Computed values

[GGA-PBE] Al1 B2 P2 Sb1 in P3m1, No. 156: cell volume V = 102.1 Å³, number of atoms in the cell = 6
[r²SCAN+rVV10] magnesium cadmium scandium selenide (Mg₃CdSc₈Se₁₆) in P4̄m2, No. 115: cell volume V = 694.4 Å³, number of formula units Z = 1, volume per atom = 24.80 Å³
[r²SCAN] palladium silver antimonide (Pd₁₁Ag₂₄Sb) in Cm, No. 8: cell volume V = 1196 Å³, number of formula units Z = 2
[r²SCAN] calcium zirconium lead oxide (Ca₂ZrPbO₆) in R3, No. 146: cell volume V (hexagonal axes, Z = 3) = 409.9 Å³
[r²SCAN+rVV10] zinc antimonide (ZnSb₂) in I4₁22, No. 98: cell volume V (Z = 4) = 327.1 Å³
[GGA-PBEsol] beta-Y2Si2O7 in C2/m: cell volume V (Z = 2) = 284.9 Å³
[r²SCAN] Li2NiMn3O8 in P4332: cell volume V = 539.3 Å³, number of formula units Z = 4
[PET-MAD-S 1.6+D3(BJ) (machine-learned potential)] B2 Ga1 In1 N6 Sc2 in C2, No. 5: cell volume V = 525.5 Å³, number of formula units Z = 4
[DFT-LDA] Ba4NiAu in C2/m: cell volume V = 473.0 Å³, number of formula units Z = 2, volume per atom = 39.42 Å³
[MACE-MPA-0 (machine-learned potential)] intermetallic NiAg in Cmmm, No. 65: cell volume V (4 atoms) = 58.81 Å³, volume per atom = 14.70 Å³
[r²SCAN+rVV10] tin iridium selenide (SnIrSe) in P2₁/c, No. 14: cell volume V = 242.3 Å³, number of atoms in the cell = 12
[r²SCAN] thorium silicide (Th₃Si₂) in P4/mbm, No. 127: cell volume V = 257.2 Å³, number of atoms in the cell = 10
[GGA-PBEsol] La1 Li1 S1 Se2 Sr1 in Cmcm, No. 63: cell volume V = 599.8 Å³, number of atoms in the cell = 24
[PET-OMat-S (machine-learned potential)] Pd5Ag4 in I4/mmm: cell volume V = 293.5 Å³, number of atoms in the cell = 18
[r²SCAN] Br4 Ge1 Li2 in Fmm2, No. 42: cell volume V (28 atoms) = 707.8 Å³
[PBE+D4] magnesium zinc oxide (MgZnO₂) in R3m, No. 160: cell volume V (hexagonal axes) = 147.1 Å³, number of formula units Z = 3, volume per atom = 12.26 Å³
[r²SCAN] rubidium tantalate in Cmmm, No. 65: cell volume V (Z = 4) = 279.1 Å³
[GGA-PBEsol] Cd1 Pb1 S1 Se3 Sn2 in Cm, No. 8: cell volume V (16 atoms) = 405.0 Å³, volume per atom = 25.31 Å³
[GGA-PBEsol] copper aluminum rhodium oxide (Cu₃AlRh₂O₆) in C2/m, No. 12: cell volume V = 263.8 Å³, number of formula units Z = 2
[EAM (force field)] intermetallic AlCu in R3̄m, No. 166 (remark: doubtful: it relaxed to a cell whose proportions differ from the given one's by over 8%): cell volume V (hexagonal axes) = 86.50 Å³, number of formula units Z = 3, volume per atom = 14.42 Å³
[GGA-PBEsol] Pb3HfTi2O9 in Cmmm: cell volume V (Z = 2) = 381.0 Å³
[BEEF-vdW] intermetallic BaZn₂Bi₂ in I4/mmm, No. 139: cell volume V (10 atoms) = 301.1 Å³
[AM05] intermetallic YLi₅ in P6/mmm, No. 191: cell volume V (Z = 1) = 130.1 Å³
[r²SCAN0] sodium lithium chloride (NaLiCl₂) in P4/nmm, No. 129: cell volume V = 175.0 Å³, number of formula units Z = 2